DFT results

r2SCAN predicts that PtBa₂Ge in Amm2, no. 38 has a worst-axis ρ_0λ of 136 ×10⁻¹⁶ Ω m².